Calculated properties

(111̄)-oriented monoclinic LiCoF₄ surface (P2₁/c), F-terminated, with LiCoF₂ beneath by r2SCAN+U -> occupied surface-state energy referenced to the valence band top 0.86 eV, energy separation of unfilled surface states below the conduction-band bottom 0.32 eV, direction-averaged surface stress (tensile positive) 0.1 N/m
R-Nb2O5 (C2/m), (100) surface, ending in O over NbO by r2SCAN meta-GGA -> occupied surface-state energy referenced to the valence band top 1.13 eV, direction-averaged surface stress (tensile positive) 4.1 N/m
(001)-oriented monoclinic YbTaO₄ surface (P2/c), terminated by a half layer of O, with O, YbTa, O and 2 O beneath by r2SCAN meta-GGA -> occupied surface-state energy referenced to the valence band top 0.24 eV, energy separation of unfilled surface states below the conduction-band bottom 0.19 eV, direction-averaged surface stress (tensile positive) 3.5 N/m
(100)-oriented monoclinic Na₂ZnB₆O₁₁ surface (C2/c), terminated by a half layer of ZnO, with O beneath by r2SCAN meta-GGA -> occupied surface-state energy referenced to the valence band top 0.50 eV, energy separation of unfilled surface states below the conduction-band bottom 0.20 eV, direction-averaged surface stress (tensile positive) 0.7 N/m